According to PBEsol+U+SOC, Pr$_2$Be$_2$GeO$_7$ (space group P$\bar{4}$2$_1$m, No. 113) (remark: not the ground state) has a total magnetic moment per formula unit of 3.90 μB.

According to DFT-r2SCAN, Al$_2$Zn$_5$Cd$_2$Ni$_8$ (space group I4/mmm, No. 139) has a total spin moment of 0.00 μB per formula unit.

According to DFT-r2SCAN, BaPdBi (space group P-6m2) has a magnetic moment of 0.00 μB/formula unit.

At the DFT-r2SCAN level, Ni$_2$KP (space group P6$_3$/mmc, No. 194) shows a total magnetic moment per formula unit of 0.00 Bohr magnetons.

According to HSE06+D3, YMnTe3 (space group Cmcm) (remark: the magnetic order is undecided) has a total spin moment of 4.02 μB per formula unit.

According to DFT-PBEsol, LaRuGe3 (space group I4mm) has a total spin moment of 0.00 μB/formula unit.

At the vdW-DF-cx level, zavaritskite (bismuth oxyfluoride) (space group P4/nmm, No. 129) shows a magnetic moment of 0.00 μB per formula unit.

At the DFT-PBEsol level, VWNbO$_9$ (space group P3m1, No. 156) shows a magnetic moment per formula unit of 0.23 μB.

At the DFT-HSE06 level, beryllium silicate (space group R$\bar{3}$, No. 148) shows a total magnetic moment of 0.00 μB/formula unit.

According to DFT-PBE, In$_2$BaP$_2$ (space group P6$_3$/mmc, No. 194) has a magnetic moment of 0.00 μB/formula unit.

According to DFT-r2SCAN, AuLuGe (space group P6$_3$mc, No. 186) has a total magnetic moment per formula unit of 0.00 Bohr magnetons.

According to DFT-r2SCAN, Mn$_4$CsN$_3$ (space group P4/mmm, No. 123) has a total magnetic moment per formula unit of 0.00 μB.

According to r2SCAN+rVV10, Pb$_2$Tl$_2$S$_3$ (space group R$\bar{3}$m, No. 166) has a total moment μ$_{tot}$ of 0.00 μB per formula unit.

At the r2SCAN+rVV10 level, Mn$_3$CuBr$_8$ (space group C2/m, No. 12) (remark: the magnetic order is undecided) shows a total magnetic moment of 5.83 μB per formula unit.

At the DFT-r2SCAN level, WYbN$_3$ (space group C2/c, No. 15) shows a total magnetic moment of 0.00 μB per formula unit.

According to DFT-r2SCAN, LaRhC2 (space group P41) has a net moment of 0.00 μB/formula unit.

At the DFT-PBE level, EuCa (space group P4/mmm) (remark: not the ground state) shows a total moment μ$_{tot}$ of 7.54 μB per formula unit.

According to r2SCAN+rVV10, In2SiSe4 (space group I222) has a net magnetic moment of 0.00 μB/formula unit.

At the DFT-PBE level, CuNdOTe (space group P4/nmm, No. 129) (remark: 4f moments left out) shows a magnetic moment of 0.00 μB/formula unit.

At the DFT-r2SCAN level, SnAsTe$_3$ (space group R3m, No. 160) shows a total moment μ$_{tot}$ of 0.00 μB per formula unit.

At the DFT-r2SCAN level, BaBS$_3$ (space group P1, No. 1) shows a total moment μ$_{tot}$ of 0.00 μB per formula unit.

According to r2SCAN+rVV10, GaInAsP (space group R3m, No. 160) has a magnetic moment of 0.00 μB per formula unit.

At the DFT-r2SCAN level, SnPdMnLi (space group F$\bar{4}$3m, No. 216) shows a net moment per formula unit of 4.2 μB.

At the RPBE level, CoRhLu (space group Imma, No. 74) (remark: another spin order may be lower) shows a total magnetic moment of 0.83 μB per formula unit.

According to DFT-PBE, cesium molybdate (space group P6$_3$mc, No. 186) has a net magnetic moment of 0.00 μB per formula unit.

According to DFT-r2SCAN, cubic perovskite potassium manganese fluoride (remark: in its own antiferromagnetic order) has a total magnetic moment per formula unit of 0.00 Bohr magnetons.

At the revPBE level, EuK$_2$SiSe$_5$ (space group P2$_1$/c, No. 14) shows a magnetic moment of 7.00 μB/formula unit.

According to r2SCAN+rVV10, 3R-tantalum diselenide (space group R3m, No. 160) has a net moment of 0.00 μB/formula unit.

At the DFT-r2SCAN level, NiYbC$_2$ (space group Amm2, No. 38) shows a net moment per formula unit of 0.35 μB.

At the r2SCAN+rVV10 level, SnGa$_2$Re (space group P4$_2$/mnm, No. 136) shows a total spin moment of 0.00 μB per formula unit.

At the DFT-PBEsol level, 2H-barium manganite (space group P6$_3$/mmc, No. 194) (remark: other calculations of this phase find no net moment) shows a magnetic moment per formula unit of 2.98 μB.

According to RPBE, elpasolite cesium sodium iron chloride (remark: in its own antiferromagnetic order) has a total magnetic moment of 0.00 μB per formula unit.